Simulation summary

formula & symmetry & functional & result \\
\hline
Ag2BrClF & C2/m, monoclinic & r2SCAN+rVV10 & conventional cell volume 429.0 Å³; number of atoms in the cell 20 \\
CuAgHgSnSe2Te2 & C2 & DFT-PBEsol & conventional cell volume 453.3 Å³; number of formula units Z 2; volume per atom 28.33 Å³ \\